Calculated properties

[GGA-PBEsol] MgHgTe2 (P-4m2): cell volume = 135.6 Å³, number of formula units Z = 1
[revPBE] cubic TaAl2 (Fm-3m): cell volume (Z = 4) = 250.5 Å³, volume per atom = 20.88 Å³
[r²SCAN] hexagonal CdIn2GeO6 (P-6m2): cell volume = 130.4 Å³, number of formula units Z = 1
[MACE-MPA-0 (machine-learned potential)] tetragonal HfCrAl6 (P4/mmm): cell volume (8 atoms) = 125.7 Å³
[r2SCAN+U] orthorhombic TaWO4 (Cmmm): cell volume (Z = 2) = 144.1 Å³
[r²SCAN] monoclinic Na2CdSbS4 (P2): cell volume (16 atoms) = 376.8 Å³
[BEEF-vdW] rhombohedral TaTe2 (R-3m): cell volume (hexagonal axes, Z = 6) = 517.8 Å³
[HSE] rhombohedral Ga5P4As (R3m): cell volume (hexagonal axes) = 626.6 Å³, number of atoms in the cell = 30
[r2SCAN+rVV10] rhombohedral CuSb3 (R-3m): cell volume (hexagonal axes) = 284.6 Å³, number of atoms in the cell = 12
[r²SCAN] orthorhombic Lu3Al7 (Cmmm): cell volume (20 atoms) = 386.6 Å³, volume per atom = 19.33 Å³
[GGA-PBEsol] tetragonal Sr2TiNbO6 (P4/mmm): cell volume (10 atoms) = 124.2 Å³
[r2SCAN+SOC] tetragonal ZrPt2Ag (P4/mmm): cell volume (4 atoms) = 68.78 Å³
[r²SCAN] tetragonal In4PAsSb2 (I-4): cell volume (16 atoms) = 494.1 Å³, volume per atom = 30.88 Å³
[PET-OMat-S (machine-learned potential)] monoclinic SrZrC4 (C2/m): cell volume (12 atoms) = 170.6 Å³, volume per atom = 14.22 Å³
[r²SCAN] YbFeRhGe2 (I-4m2): cell volume (10 atoms) = 170.8 Å³
[r²SCAN] orthorhombic La3Rh (Cmcm): cell volume (Z = 4) = 507.7 Å³
[GGA-PBE] cubic Ti3Ni4Sb4 (P-43m): cell volume (Z = 1) = 206.2 Å³
[r2SCAN+rVV10] tetragonal KNaLaNbO5 (P4/nmm): cell volume (Z = 2) = 274.0 Å³
[r²SCAN] trigonal Sc2TeO6 (P321): cell volume (Z = 3) = 319.7 Å³
[r2SCAN+rVV10] orthorhombic TlInBr2 (Pmmn): cell volume = 257.3 Å³, number of atoms in the cell = 8, volume per atom = 32.16 Å³
[HSE] Sr2HfSe4 (P21/m): cell volume (14 atoms) = 434.0 Å³
[r2SCAN+U] monoclinic Ca2CrTaO6 (C2/m): cell volume = 231.0 Å³, number of formula units Z = 2, volume per atom = 11.55 Å³
[r²SCAN] PrHoAl4 (P6/mmm): cell volume (Z = 1) = 131.2 Å³
[optB86b-vdW] rhombohedral BiFeO3 (R3c): cell volume (hexagonal axes) = 370.2 Å³, number of atoms in the cell = 30
[HSE] tetragonal YCr2Ga2C (P4/mmm): cell volume (6 atoms) = 90.46 Å³
[HSE] rhombohedral Al4Ti3O12 (R-3): cell volume (hexagonal axes) = 528.6 Å³, number of atoms in the cell = 57
[PET-OMAD-S (machine-learned potential)] tetragonal WAlN (P4/nmm): cell volume (Z = 2) = 72.58 Å³
[PET-OMat-S (machine-learned potential)] tetragonal Ta5Cr4Mo (P4/mmm): cell volume = 152.8 Å³, number of formula units Z = 1
[HSE] tetragonal Mg6AlGa (P4/mmm): cell volume = 165.3 Å³, number of atoms in the cell = 8
[vdW-DF3-opt2] ScHO (R-3m): cell volume (hexagonal axes) = 180.2 Å³, number of atoms in the cell = 18
[r2SCAN+rVV10] orthorhombic PtSnO4 (Pnma): cell volume = 281.0 Å³, number of formula units Z = 4
[MACE-MPA-0 (machine-learned potential)] tetragonal SnSrTi2O6 (P4mm) (remark: doubtful: it relaxed to a cell whose proportions differ from the given one's by over 8%): cell volume = 136.5 Å³, number of formula units Z = 1, volume per atom = 13.65 Å³